Computed values

According to r²SCAN, K2TlGdI6 in C2 (remark: the magnetic order is undecided) has a magnetic moment of 7.0 μB per formula unit.
According to r²SCAN, L12 CrPd3 in Pm-3m (remark: not the ground state) has a magnetic moment of 3.16 μB per formula unit.
At the PBE level, Bi1 Fe2 La1 O6 in No. 155 (remark: another spin order may be lower) shows a magnetic moment of 6.42 μB per formula unit.
According to r2SCAN+rVV10, B2 Cu2 S1 Se3 in No. 5 has a magnetic moment of 0.00 μB per formula unit.
At the r2SCAN+U level, Mn1 O6 Pt3 in No. 65 shows a magnetic moment of 0.00 μB per formula unit.
According to r2SCAN+rVV10, LaFeB in P4/nmm has a magnetic moment of 0.00 μB per formula unit.
At the LDA level, IrRh2Fe3Cu2 in Fmmm (remark: another spin order may be lower) shows a magnetic moment of 9.84 μB per formula unit.
According to r²SCAN, Ag1 O4 Re1 in No. 121 has a magnetic moment of 0.00 μB per formula unit.
According to BEEF-vdW, Fe2 Rh5 Si1 in No. 55 has a magnetic moment of 9.23 μB per formula unit.
According to r2SCAN+U, SrMnGa2O6 in P42/mmc has a magnetic moment of 0.00 μB per formula unit.
At the r²SCAN level, Hf2Fe2In in P4/mbm shows a magnetic moment of 3.41 μB per formula unit.
According to r2SCAN+rVV10, Tl16La7UCl40 in Cm (remark: the magnetic order is undecided) has a magnetic moment of 3.00 μB per formula unit.
According to r²SCAN, Ga2 Ge1 Nb2 Si1 in No. 6 has a magnetic moment of 0.00 μB per formula unit.
At the PBEsol level, Co2 Ga1 Ta1 in No. 225 shows a magnetic moment of 1.96 μB per formula unit.
According to r²SCAN, Gd5 Sn3 in No. 193 has a magnetic moment of 38.07 μB per formula unit.
At the PBEsol level, Al1 Fe1 O3 in No. 38 (remark: not the ground state) shows a magnetic moment of 3.43 μB per formula unit.
At the r²SCAN level, P1 Rh1 Th2 in No. 63 shows a magnetic moment of 0.00 μB per formula unit.
According to r²SCAN, Li1 O8 Sm1 W2 in No. 2 (remark: 4f moments left out) has a magnetic moment of 0.00 μB per formula unit.
According to r²SCAN, Pd4 Zr3 in No. 148 has a magnetic moment of 0.00 μB per formula unit.
At the GAM level, Ba2LaRuO6 in R-3 (remark: not the ground state) shows a magnetic moment of 3.0 μB per formula unit.
At the PBEsol level, MnAl2TiO6 in R3 (remark: other calculations of this phase find no net moment) shows a magnetic moment of 5.0 μB per formula unit.
According to r2SCAN+rVV10, Ca2P6O17 in P21 has a magnetic moment of 0.00 μB per formula unit.
According to r2SCAN+U, Co2 O4 V1 in No. 76 has a magnetic moment of 1.00 μB per formula unit.
According to HSE06, Bi8 Ni8 Pr7 Sr1 in No. 216 (remark: 4f moments left out) has a magnetic moment of 0.00 μB per formula unit.
According to LAK, Si1 Ta1 V1 in No. 189 has a magnetic moment of 1.26 μB per formula unit.
According to PBEsol, Li4 O4 Re1 in No. 87 has a magnetic moment of 0.13 μB per formula unit.
At the r2SCAN+rVV10 level, Al1 O4 P1 in No. 2 shows a magnetic moment of 0.00 μB per formula unit.
At the r²SCAN level, As2 La1 U1 in No. 123 (remark: another spin order may be lower) shows a magnetic moment of 2.62 μB per formula unit.
At the PBE+U level, Gd3Pd2Si3 in Cmcm shows a magnetic moment of 0.00 μB per formula unit.
According to PBEsol, Co1 Cu6 in No. 148 (remark: another spin order may be lower) has a magnetic moment of 1.35 μB per formula unit.
At the r²SCAN level, Ag2 F3 in No. 62 shows a magnetic moment of 0.00 μB per formula unit.
At the rVV10 level, Se5 V1 in No. 63 (remark: other calculations of this phase find no net moment) shows a magnetic moment of 0.99 μB per formula unit.